Calculated properties

crystal  space group  theory  remark  result
orthorhombic Li$_2$CdSiSe$_2$Te$_2$  Fmm2  LDA  -  unit cell volume (32 atoms) 809.1 Å³
rhombohedral TlTaF$_6$  R$\bar{3}$m  r²SCAN  -  conventional cell volume (hexagonal axes, 24 atoms) 406.3 Å³
tetragonal MgMnSi  P4/nmm  PBEsol  -  unit cell volume (Z = 2) 90.53 Å³; volume per atom 15.09 Å³
hexagonal Zr$_3$Ni$_2$AuZn$_3$  P$\bar{6}$2m  r²SCAN  -  volume of the unit cell 147.2 Å³; number of formula units Z 1
tetragonal monocalcium silicate perovskite  I4/mcm  r²SCAN  -  cell volume 182.2 Å³; number of atoms in the cell 20; volume per atom 9.110 Å³
K3AlP2  C2/c  MACE-MPA-0+D3(BJ) (machine-learned potential)  doubtful: it relaxed to a cell whose proportions differ from the given one's by over 8%  unit cell volume (Z = 4) 849.4 Å³
trigonal Sc$_2$InN$_3$  P$\bar{3}$m1  r²SCAN  -  cell volume (6 atoms) 70.76 Å³
cubic Ta$_4$CN$_3$  Pm$\bar{3}$m  r²SCAN  -  unit cell volume 86.35 Å³; number of formula units Z 1; volume per atom 10.79 Å³
MnFe2Co3  P4/mmm  r²SCAN  -  volume of the unit cell (Z = 1) 69.06 Å³; volume per atom 11.51 Å³
Ta3Ir3Bi2  Amm2  r²SCAN+rVV10  -  unit cell volume (Z = 4) 658.9 Å³; volume per atom 20.59 Å³
orthorhombic zirconium nitride bromide (ZrNBr)  Pmmn  PBE+D3(BJ)  -  unit cell volume (Z = 2) 128.3 Å³; volume per atom 21.38 Å³
chalcopyrite InGaP$_2$  I$\bar{4}$2d  PET-OMAD-S (machine-learned potential)  -  unit cell volume (16 atoms) 361.7 Å³; volume per atom 22.61 Å³